Computed values

Crystal	Space group	Functional	Bulk modulus [GPa]
La2ZrTiGe2	#71	PET-OMat-S (machine-learned potential)	57
Sr3Ga3N5	#2	r²SCAN	103
Hf2Ni2Al	#127	r²SCAN	157
In7NP3As3	#160	PET-OMat-S+D3(BJ) (machine-learned potential)	63